According to r2SCAN shifted to the HSE06 gap, K₃Sc₂US₆ in C2/m has a computed absorption onset energy minus bandgap of 0.01 eV, an optical absorption edge at 10 μm⁻¹ (direct transitions only) of 1.18 eV, a direct contribution to the absorption coefficient at 589 nm of 5.5 per μm and a theoretical maximum power conversion efficiency of a 0.5 μm thick solar cell from direct absorption of 28.8 %.
According to r2SCAN shifted to the HSE06 gap, Zr₂Pt₂AlBi in I4̄2d has a computed absorption onset energy minus bandgap of 0.26 eV, an optical absorption edge at 10 μm⁻¹ (direct transitions only) of 1.90 eV, a direct contribution to the absorption coefficient at 589 nm of 21 per μm and a theoretical maximum power conversion efficiency of a 0.5 μm thick solar cell from direct absorption of 25.0 %.
According to r2SCAN+U shifted to the HSE06 gap, SrCr₂PaO₈ in I4̄m2 has a computed absorption onset energy minus bandgap of 1.30 eV, an optical absorption edge at 10 μm⁻¹ (direct transitions only) of 3.46 eV, a direct contribution to the absorption coefficient at 589 nm of 0.00 per μm and a theoretical maximum power conversion efficiency of a 0.5 μm thick solar cell from direct absorption of 1.6 %.
According to r2SCAN+rVV10 shifted to the HSE06 gap, BaCaCdSe₃ in Cmcm has a computed absorption onset energy minus bandgap of 0.06 eV, an optical absorption edge at 10 μm⁻¹ (direct transitions only) of 3.83 eV, a direct contribution to the absorption coefficient at 589 nm of 0.00 per μm and a theoretical maximum power conversion efficiency of a 0.5 μm thick solar cell from direct absorption of 7.0 %.
According to r2SCAN+U shifted to the HSE06 gap, K₂SrV₃F₁₂ in C2/m has a computed absorption onset energy minus bandgap of 0.01 eV, an optical absorption edge at 10 μm⁻¹ (direct transitions only) of 0.96 eV, a direct contribution to the absorption coefficient at 589 nm of 0.00 per μm and a theoretical maximum power conversion efficiency of a 0.5 μm thick solar cell from direct absorption of 14.2 %.
At the r2SCAN shifted to the HSE06 gap level, K2RuF5 in C2/m shows a computed absorption onset energy minus bandgap of 0.48 eV, an optical absorption edge at 10 μm⁻¹ (direct transitions only) of 3.25 eV, a direct contribution to the absorption coefficient at 589 nm of 0.00 per μm and a theoretical maximum power conversion efficiency of a 0.5 μm thick solar cell from direct absorption of 2.2 %.
According to r2SCAN+rVV10 shifted to the HSE06 gap, C₁₆H₂₀S₂Si₂ in P2₁/c has a computed absorption onset energy minus bandgap of 0.01 eV, an optical absorption edge at 10 μm⁻¹ (direct transitions only) of 3.00 eV and a direct contribution to the absorption coefficient at 589 nm of 0.00 per μm.
According to r2SCAN+rVV10 shifted to the HSE06 gap, As4Se2S3 in C2/c has a computed absorption onset energy minus bandgap of 0.36 eV, an optical absorption edge at 10 μm⁻¹ (direct transitions only) of 2.20 eV and a theoretical maximum power conversion efficiency of a 0.5 μm thick solar cell from direct absorption of 21.9 %.
At the r2SCAN shifted to the HSE06 gap + spin-orbit coupling level, Hf₂Pt₂GaBi in I4̄2d shows a computed absorption onset energy minus bandgap of 0.37 eV, an optical absorption edge at 10 μm⁻¹ (direct transitions only) of 1.77 eV, a direct contribution to the absorption coefficient at 589 nm of 20 per μm and a theoretical maximum power conversion efficiency of a 0.5 μm thick solar cell from direct absorption of 22.3 %.
At the r2SCAN shifted to the HSE06 gap level, KNpO₃ in Pnma shows a computed absorption onset energy minus bandgap of 0.04 eV, an optical absorption edge at 10 μm⁻¹ (direct transitions only) of 2.92 eV, a direct contribution to the absorption coefficient at 589 nm of 0.00 per μm and a theoretical maximum power conversion efficiency of a 0.5 μm thick solar cell from direct absorption of 7.7 %.
At the r2SCAN shifted to the HSE06 gap level, AcFeN2 in P3121 shows a computed absorption onset energy minus bandgap of 0.22 eV, an optical absorption edge at 10 μm⁻¹ (direct transitions only) of 2.59 eV, a direct contribution to the absorption coefficient at 589 nm of 0.00 per μm and a theoretical maximum power conversion efficiency of a 0.5 μm thick solar cell from direct absorption of 9.9 %.
According to r2SCAN+U shifted to the HSE06 gap, Na2CrSiO4(CO3) in P21/m has a computed absorption onset energy minus bandgap of 0.12 eV, an optical absorption edge at 10 μm⁻¹ (direct transitions only) of 2.56 eV, a direct contribution to the absorption coefficient at 589 nm of 0.00 per μm and a theoretical maximum power conversion efficiency of a 0.5 μm thick solar cell from direct absorption of 11.5 %.
According to r2SCAN shifted to the HSE06 gap, FeTh₂S₅ in C2/c has a computed absorption onset energy minus bandgap of 0.08 eV, an optical absorption edge at 10 μm⁻¹ (direct transitions only) of 3.34 eV, a direct contribution to the absorption coefficient at 589 nm of 0.00 per μm and a theoretical maximum power conversion efficiency of a 0.5 μm thick solar cell from direct absorption of 9.1 %.
At the r2SCAN+rVV10 shifted to the HSE06 gap level, GaZrBr₅ in C2/c shows a computed absorption onset energy minus bandgap of 0.08 eV, an optical absorption edge at 10 μm⁻¹ (direct transitions only) of 3.06 eV, a direct contribution to the absorption coefficient at 589 nm of 0.00 per μm and a theoretical maximum power conversion efficiency of a 0.5 μm thick solar cell from direct absorption of 8.8 %.
According to r2SCAN shifted to the HSE06 gap, Ru(Se₂O₅)(SeO₄) in Cc has a computed absorption onset energy minus bandgap of 0.15 eV, an optical absorption edge at 10 μm⁻¹ (direct transitions only) of 3.10 eV, a direct contribution to the absorption coefficient at 589 nm of 0.00 per μm and a theoretical maximum power conversion efficiency of a 0.5 μm thick solar cell from direct absorption of 10.8 %.
At the r2SCAN shifted to the HSE06 gap level, BaCu₄SeS₂ in P4/mmm shows a computed absorption onset energy minus bandgap of 0.00 eV, an optical absorption edge at 10 μm⁻¹ (direct transitions only) of 2.12 eV, a direct contribution to the absorption coefficient at 589 nm of 9.4 per μm and a theoretical maximum power conversion efficiency of a 0.5 μm thick solar cell from direct absorption of 24.6 %.